Simulation summary

| crystal | space group | method | result |
|---|---|---|---|
| ordered Sr₀.₂₅Ca₀.₇₅Zn₂ | R3m | r2SCAN | absorptive part of the interband relative permittivity at 0.5 eV 66; absorptive part of the interband relative permittivity at 0.75 eV 38; absorptive part of the interband relative permittivity at 1 eV 31; absorptive part of the interband relative permittivity at 1.25 eV 40; absorptive part of the interband relative permittivity at 1.5 eV 25; absorptive part of the interband relative permittivity at 2 eV 7.2 |
| Mg₅Sc₃ | Im3̄m | r2SCAN | absorptive part of the interband relative permittivity at 0.5 eV 119; absorptive part of the interband relative permittivity at 0.75 eV 58; absorptive part of the interband relative permittivity at 1 eV 26; absorptive part of the interband relative permittivity at 1.25 eV 21; absorptive part of the interband relative permittivity at 1.5 eV 19; absorptive part of the interband relative permittivity at 2 eV 12 |
| GaNiHf | P6̄2c | r2SCAN | absorptive part of the interband relative permittivity at 3 eV 18; absorptive part of the interband relative permittivity at 5 eV 10 |
| Y₆GeAs₂S₃ | C2/m | r2SCAN | absorptive part of the interband relative permittivity at 0.5 eV 2.8; absorptive part of the interband relative permittivity at 0.75 eV 1.2; absorptive part of the interband relative permittivity at 1 eV 1.6; absorptive part of the interband relative permittivity at 1.25 eV 2.1; absorptive part of the interband relative permittivity at 1.5 eV 3.2; absorptive part of the interband relative permittivity at 2 eV 5.6 |